First-principles data

r2SCAN+U run on MnTiGeO5 (P-1) finished: conventional cell volume (Z = 4) = 374.4 Å³